Computed values

Rb2MnI2Cl4 [I4/mmm] / r2SCAN+U+rVV10 shifted to the HSE06 gap / refractive index at long wavelengths: 2.40 / electronic permittivity: 5.75 / refractive index at 589 nm: 2.54 / birefringence at long wavelengths: 0.507 / birefringence at 589 nm: 1.026 / onset of direct absorption at 1 per μm: 1.32 eV
Zr2BaLiF11 [#87] / r2SCAN shifted to the HSE06 gap / refractive index at long wavelengths: 1.57 / electronic permittivity: 2.45 / refractive index at 589 nm: 1.58 / birefringence at long wavelengths: 0.016 / birefringence at 589 nm: 0.016 / Abbe number: 84
C3H3BrN2 [P21/c] / r2SCAN+rVV10 shifted to the HSE06 gap / refractive index at long wavelengths: 1.75 / electronic permittivity: 3.05 / refractive index at 589 nm: 1.78 / birefringence at long wavelengths: 0.251 / birefringence at 589 nm: 0.269 / Abbe number: 35
indium titanate (In2TiO5) [#62] / r2SCAN shifted to the HSE06 gap / refractive index at long wavelengths: 2.13 / electronic permittivity: 4.55 / refractive index at 589 nm: 2.20 / birefringence at long wavelengths: 0.107 / birefringence at 589 nm: 0.113 / Abbe number: 24